Calculated properties

According to DFT (r2SCAN), Sr3Ir4Ga4 [I-43m, cubic] has a states at the Fermi level per eV per atom of its element (Sr 4d) of 0.32, a states at the Fermi level per eV per atom of its element (Ir 5d) of 0.57, a states at the Fermi level per eV per atom of its element (Ga 4s) of 0.070 and a states at the Fermi level per eV per atom of its element (Ga 4p) of 0.35.
At the DFT (r2SCAN) level, CaNiGe3 [Cmmm, orthorhombic] shows a states at the Fermi level per eV per atom of its element (Ca 3d) of 0.27, a states at the Fermi level per eV per atom of its element (Ni 3d) of 0.40, a states at the Fermi level per eV per atom of its element (Ge 4s) of 0.027 and a states at the Fermi level per eV per atom of its element (Ge 4p) of 0.26.
According to DFT (r2SCAN), ErCuSb2 [P4/nmm, tetragonal] has a states at the Fermi level per eV per atom of its element (Er 5d) of 0.24, a states at the Fermi level per eV per atom of its element (Cu 3d) of 0.094, a states at the Fermi level per eV per atom of its element (Sb 5s) of 0.029 and a states at the Fermi level per eV per atom of its element (Sb 5p) of 0.36.
According to DFT (r2SCAN), VNi6Cu2 [P-62m, hexagonal] has a states at the Fermi level per eV per atom of its element (V 3d) of 0.69, a states at the Fermi level per eV per atom of its element (Ni 3d) of 0.70 and a states at the Fermi level per eV per atom of its element (Cu 3d) of 0.15.
According to DFT (r2SCAN), La2Pd5Pt [Pbam, orthorhombic] has a states at the Fermi level per eV per atom of its element (La 5d) of 0.32, a states at the Fermi level per eV per atom of its element (La 4f) of 0.028, a states at the Fermi level per eV per atom of its element (Pd 4d) of 0.056 and a states at the Fermi level per eV per atom of its element (Pt 5d) of 0.080.
According to DFT (r2SCAN), ScIr4Ge2 [P4_2/mnm, tetragonal] has a states at the Fermi level per eV per atom of its element (Sc 3d) of 0.29, a states at the Fermi level per eV per atom of its element (Ir 5d) of 0.61, a states at the Fermi level per eV per atom of its element (Ge 4s) of 0.025 and a states at the Fermi level per eV per atom of its element (Ge 4p) of 0.13.
At the r2SCAN+rVV10 level, Ag3Sb4Te8 [C2/m, monoclinic] shows a states at the Fermi level per eV per atom of its element (Ag 4d) of 0.19, a states at the Fermi level per eV per atom of its element (Sb 5s) of 0.094, a states at the Fermi level per eV per atom of its element (Sb 5p) of 0.23, a states at the Fermi level per eV per atom of its element (Te 5s) of 0.015 and a states at the Fermi level per eV per atom of its element (Te 5p) of 0.55.
According to DFT (r2SCAN), NiIrS4 [P2_1/c, monoclinic] has a states at the Fermi level per eV per atom of its element (Ni 3d) of 0.38, a states at the Fermi level per eV per atom of its element (Ir 5d) of 0.11 and a states at the Fermi level per eV per atom of its element (S 3p) of 0.10.
At the DFT (r2SCAN) level, SrLaAuIn [F-43m, cubic] shows a states at the Fermi level per eV per atom of its element (Sr 4d) of 0.39, a states at the Fermi level per eV per atom of its element (La 5d) of 0.82, a states at the Fermi level per eV per atom of its element (La 4f) of 0.14, a states at the Fermi level per eV per atom of its element (Au 5d) of 0.14, a states at the Fermi level per eV per atom of its element (In 5s) of 0.026 and a states at the Fermi level per eV per atom of its element (In 5p) of 1.29.
According to DFT (r2SCAN), BaPtSi3 [I4mm, tetragonal] has a states at the Fermi level per eV per atom of its element (Ba 5d) of 0.21, a states at the Fermi level per eV per atom of its element (Pt 5d) of 0.21 and a states at the Fermi level per eV per atom of its element (Si 3p) of 0.31.
At the DFT (r2SCAN) level, YIrZn [Cmcm, orthorhombic] shows a states at the Fermi level per eV per atom of its element (Y 4d) of 0.62, a states at the Fermi level per eV per atom of its element (Ir 5d) of 0.31 and a states at the Fermi level per eV per atom of its element (Zn 3d) of 0.014.
According to DFT (r2SCAN), Hf6NiP2 [P-62m, hexagonal] has a states at the Fermi level per eV per atom of its element (Hf 5d) of 0.77, a states at the Fermi level per eV per atom of its element (Ni 3d) of 0.41 and a states at the Fermi level per eV per atom of its element (P 3p) of 0.079.
At the DFT (r2SCAN) level, Hf3Zr4 [P6_3/m, hexagonal] shows a states at the Fermi level per eV per atom of its element (Hf 5d) of 0.59 and a states at the Fermi level per eV per atom of its element (Zr 4d) of 0.68.
According to DFT (r2SCAN), ScTi2GaC [P4/mmm, tetragonal] has a states at the Fermi level per eV per atom of its element (Sc 3d) of 0.46, a states at the Fermi level per eV per atom of its element (Ti 3d) of 1.09, a states at the Fermi level per eV per atom of its element (Ga 4s) of 0.002, a states at the Fermi level per eV per atom of its element (Ga 4p) of 0.014 and a states at the Fermi level per eV per atom of its element (C 2p) of 0.045.
According to DFT (r2SCAN), TiPt4Al3 [Pmma, orthorhombic] has a states at the Fermi level per eV per atom of its element (Ti 3d) of 1.08, a states at the Fermi level per eV per atom of its element (Pt 5d) of 0.29 and a states at the Fermi level per eV per atom of its element (Al 3p) of 0.24.
According to DFT (r2SCAN), Ti4Ru5Zn [P4/mmm, tetragonal] has a states at the Fermi level per eV per atom of its element (Ti 3d) of 0.35, a states at the Fermi level per eV per atom of its element (Ru 4d) of 0.34 and a states at the Fermi level per eV per atom of its element (Zn 3d) of 0.033.
According to DFT (r2SCAN), SrPdPtIn5 [Imm2, orthorhombic] has a states at the Fermi level per eV per atom of its element (Sr 4d) of 0.25, a states at the Fermi level per eV per atom of its element (Pd 4d) of 0.14, a states at the Fermi level per eV per atom of its element (Pt 5d) of 0.18, a states at the Fermi level per eV per atom of its element (In 5s) of 0.045 and a states at the Fermi level per eV per atom of its element (In 5p) of 0.26.
At the DFT (r2SCAN) level, Sc3Cu2Cd [P4/mmm, tetragonal] shows a states at the Fermi level per eV per atom of its element (Sc 3d) of 0.85, a states at the Fermi level per eV per atom of its element (Cu 3d) of 0.11 and a states at the Fermi level per eV per atom of its element (Cd 4d) of 0.014.
At the DFT (r2SCAN) level, Ti4CoNi [P4/mmm] shows a states at the Fermi level per eV per atom of its element (Ti 3d) of 0.71, a states at the Fermi level per eV per atom of its element (Co 3d) of 0.32 and a states at the Fermi level per eV per atom of its element (Ni 3d) of 0.46.
According to DFT (r2SCAN), Rh3Pt5 [Cmmm, orthorhombic] has a states at the Fermi level per eV per atom of its element (Rh 4d) of 1.94 and a states at the Fermi level per eV per atom of its element (Pt 5d) of 1.24.
According to DFT (r2SCAN), Sc2IrAl3 [P6_3/mmc, hexagonal] has a states at the Fermi level per eV per atom of its element (Sc 3d) of 0.42, a states at the Fermi level per eV per atom of its element (Ir 5d) of 0.16 and a states at the Fermi level per eV per atom of its element (Al 3p) of 0.091.
According to DFT (r2SCAN), ZrCuGeSb [P4/nmm, tetragonal] has a states at the Fermi level per eV per atom of its element (Zr 4d) of 0.27, a states at the Fermi level per eV per atom of its element (Cu 3d) of 0.028, a states at the Fermi level per eV per atom of its element (Ge 4s) of 0.022, a states at the Fermi level per eV per atom of its element (Ge 4p) of 0.14, a states at the Fermi level per eV per atom of its element (Sb 5s) of 0.002 and a states at the Fermi level per eV per atom of its element (Sb 5p) of 0.090.
At the DFT (r2SCAN) level, RhCuB [Fdd2, orthorhombic] shows a states at the Fermi level per eV per atom of its element (Rh 4d) of 0.29, a states at the Fermi level per eV per atom of its element (Cu 3d) of 0.070 and a states at the Fermi level per eV per atom of its element (B 2p) of 0.18.
At the r2SCAN+rVV10 level, La5BiTe4 [I4/mmm] shows a states at the Fermi level per eV per atom of its element (La 5d) of 0.87, a states at the Fermi level per eV per atom of its element (La 4f) of 0.21, a states at the Fermi level per eV per atom of its element (Bi 6s) of 0.003, a states at the Fermi level per eV per atom of its element (Bi 6p) of 0.094, a states at the Fermi level per eV per atom of its element (Te 5s) of 0.004 and a states at the Fermi level per eV per atom of its element (Te 5p) of 0.071.
At the DFT (r2SCAN) level, NbWB2 [Pmc2_1, orthorhombic] shows a states at the Fermi level per eV per atom of its element (Nb 4d) of 0.61, a states at the Fermi level per eV per atom of its element (W 5d) of 0.64 and a states at the Fermi level per eV per atom of its element (B 2p) of 0.095.
According to DFT (r2SCAN), Pd9PtIn2 [P4/mmm] has a states at the Fermi level per eV per atom of its element (Pd 4d) of 1.03, a states at the Fermi level per eV per atom of its element (Pt 5d) of 1.64, a states at the Fermi level per eV per atom of its element (In 5s) of 0.094 and a states at the Fermi level per eV per atom of its element (In 5p) of 0.12.
At the DFT (r2SCAN) level, LaNi4Zn [Cmmm, orthorhombic] shows a states at the Fermi level per eV per atom of its element (La 5d) of 0.37, a states at the Fermi level per eV per atom of its element (La 4f) of 0.049, a states at the Fermi level per eV per atom of its element (Ni 3d) of 0.68 and a states at the Fermi level per eV per atom of its element (Zn 3d) of 0.013.
According to DFT (r2SCAN), LaMoMnSi2 [I-4m2, tetragonal] has a states at the Fermi level per eV per atom of its element (La 5d) of 0.56, a states at the Fermi level per eV per atom of its element (La 4f) of 0.056, a states at the Fermi level per eV per atom of its element (Mo 4d) of 1.02, a states at the Fermi level per eV per atom of its element (Mn 3d) of 0.51 and a states at the Fermi level per eV per atom of its element (Si 3p) of 0.14.
According to r2SCAN+rVV10, monoclinic Cr5Te8 has a states at the Fermi level per eV per atom of its element (Cr 3d) of 0.21, a states at the Fermi level per eV per atom of its element (Te 5s) of 0.011 and a states at the Fermi level per eV per atom of its element (Te 5p) of 0.31.
According to DFT (r2SCAN), VCr3Al2C2 [P3m1, trigonal] has a states at the Fermi level per eV per atom of its element (V 3d) of 1.09, a states at the Fermi level per eV per atom of its element (Cr 3d) of 0.89, a states at the Fermi level per eV per atom of its element (Al 3p) of 0.10 and a states at the Fermi level per eV per atom of its element (C 2p) of 0.079.
According to DFT (r2SCAN), CuAuF4 [I4/mcm, tetragonal] has a states at the Fermi level per eV per atom of its element (Cu 3d) of 1.29, a states at the Fermi level per eV per atom of its element (Au 5d) of 0.098 and a states at the Fermi level per eV per atom of its element (F 2p) of 0.055.
According to DFT (r2SCAN), WN [Pm-3m, cubic] has a states at the Fermi level per eV per atom of its element (W 5d) of 0.44 and a states at the Fermi level per eV per atom of its element (N 2p) of 0.045.